DFT results

crystal & symmetry & method & S$_{vib}$(50 K) [J/(mol K)] & S$_{vib}$(100 K) [J/(mol K)] & S$_{vib}$(200 K) [J/(mol K)] & S$_{vib}$(298 K) [J/(mol K)] & S$_{vib}$(600 K) [J/(mol K)] & S$_{vib}$(1000 K) [J/(mol K)] & experimental value \\
\hline
hexagonal K₃DySi₂O₇ & P6₃/mcm & r²SCAN & 25 & 90 & 205 & 294 & 484 & 638 & - \\
Ti$_{3}$SeCl$_{7}$ & P3 & r2SCAN+U+rVV10 & 35 & 110 & 245 & 342 & 525 & 663 & - \\
LaRu$_{3}$B$_{2}$ & P6/mmm & r²SCAN & 18.0 & 55.2 & 119.4 & 167.4 & 263.4 & 337.8 & - \\
MnZr(BO$_{3}$)$_{2}$ & R$\bar{3}$ & r2SCAN+U & 6 & 33 & 97 & 153 & 285 & 399 & - \\
CuNbTe$_{2}$ & P2$_{1}$/m & r²SCAN & 17.6 & 55.2 & 112.0 & 149.6 & 217.6 & 268.4 & - \\
Ba$_{3}$MgSi$_{2}$ & Ibam & r²SCAN & 44.4 & 105.6 & 192.6 & 248.4 & 351.0 & 426.6 & - \\
thortveitite-type Sc$_{2}$Si$_{2}$O$_{7}$ & - & r²SCAN & 6 & 30 & 96 & 160 & 309 & 438 & - \\
Ba3Ta2O7 & I4/mmm & r²SCAN & 25 & 88 & 205 & 298 & 486 & 635 & - \\
Mg$_{6}$HfS$_{8}$ & Fm$\bar{3}$m & r²SCAN & 22 & 100 & 270 & 398 & 645 & 834 & - \\
KBePO$_{4}$ & Pna2$_{1}$ & r²SCAN & 9.1 & 32.9 & 78.4 & 116.9 & 208.6 & 289.1 & - \\
Ni$_{3}$Pt & I4/mmm & r²SCAN & 8.8 & 36.8 & 88.4 & 124.4 & 191.6 & 242.0 & - \\
columbite CaNb$_{2}$O$_{6}$ & - & r²SCAN & 8.1 & 37.8 & 108.0 & 169.2 & 302.4 & 411.3 & standard entropy 167.3 J/(mol K) (298.15 K, low-temperature heat capacity) \\